DFT results

Q: What does DFT (r2SCAN) give for CuEr3S7Sn [No. 173]?
A: The (n³r)_max is 14.3 pm/V and the highest n³r normalized by the relative permittivity in the field direction is 0.94 pm/V.